Formula, Symmetry, Method, Result
Li2PbGeS4, C2/m, DFT-PBEsol, unit cell volume 303.1 Å³; number of formula units Z 2; volume per atom 18.94 Å³
BeZn3S4, P-43m, PET-OMat-S+D3(BJ) (machine-learned potential), unit cell volume 143.6 Å³; number of formula units Z 1; volume per atom 17.95 Å³
alpha-BeI2, -, r2SCAN+rVV10, unit cell volume (12 atoms) 407.5 Å³
Zr6Ti4ZnAg, I4/mmm, PET-MAD-S 1.6 (machine-learned potential), volume of the unit cell (24 atoms) 483.4 Å³; volume per atom 20.14 Å³
PbNb6S16, Amm2, DFT-HSE06, unit cell volume 1046 Å³; number of formula units Z 2; volume per atom 22.73 Å³
UAu2, P6/mmm, DFT-r2SCAN, cell volume V 62.73 Å³; number of formula units Z 1; volume per atom 20.91 Å³
K6Cl5Br, Cmmm, DFT-PBEsol, volume of the unit cell (24 atoms) 637.1 Å³
PbMgSn2Cl8, P2/m, r2SCAN+rVV10, conventional cell volume 336.7 Å³; number of atoms in the cell 12; volume per atom 28.06 Å³